PBEsol+DMFT gives Ir₂AgRu₄ (Imm2, orthorhombic) an electronic heat capacity coefficient γ of 19.075 mJ/(mol K²). r2SCAN meta-GGA predicts that WMo₇ (R3̄m, rhombohedral) has an energy above hull of 1 meV/atom, a cohesive energy of 5.92 eV/atom, a states at Fermi level of 0.49 per eV per atom, an unenhanced Sommerfeld coefficient of 9.28 mJ/(mol K²), a density of 11.33 g/cm³ and a formation energy with spin-orbit coupling of 0.002 eV/atom. r2SCAN meta-GGA gives Ca₃Ni₃Ge (Cmcm, orthorhombic) an energy above hull of 93 meV/atom, a cohesive energy of 3.72 eV/atom, a states at Fermi level of 0.73 per eV per atom, an unenhanced Sommerfeld coefficient of 12.04 mJ/(mol K²) and a density of 4.46 g/cm³. r2SCAN meta-GGA predicts that NpPuO₆Br₂ (C2/m, monoclinic) has an energy above hull of 89 meV/atom, a cohesive energy of 4.91 eV/atom, a states at Fermi level of 0.40 per eV per atom, an unenhanced Sommerfeld coefficient of 9.4 mJ/(mol K²), a density of 5.79 g/cm³ and a formation energy with spin-orbit coupling of -2.230 eV/atom. r2SCAN meta-GGA predicts that SrMg₂FeH₈ (P3̄m1, trigonal) has an isochoric heat capacity (50 K) of 20 J/(mol K), an isochoric heat capacity (100 K) of 54 J/(mol K), an isochoric heat capacity (200 K) of 101 J/(mol K), an isochoric heat capacity (298 K) of 139 J/(mol K), an isochoric heat capacity (600 K) of 216 J/(mol K) and an isochoric heat capacity (1000 K) of 259 J/(mol K). r2SCAN meta-GGA gives MnNi4Sb (C2/m) an energy above hull of 104 meV/atom, a cohesive energy of 4.18 eV/atom, a states at Fermi level of 0.50 per eV per atom, an unenhanced Sommerfeld coefficient of 7.08 mJ/(mol K²), a density of 9.14 g/cm³ and a formation energy with spin-orbit coupling of -0.114 eV/atom. r2SCAN meta-GGA predicts that TiFeCuGa (F4̄3m, cubic) has an energy above hull of 64 meV/atom, a cohesive energy of 4.25 eV/atom, a states at Fermi level of 0.57 per eV per atom, an unenhanced Sommerfeld coefficient of 5.36 mJ/(mol K²) and a density of 7.50 g/cm³. r²SCAN, harmonic, at constant volume gives Hf5ZrC4 (C2/m) a harmonic heat capacity at 298 K by r2SCAN of 200 J/(mol K).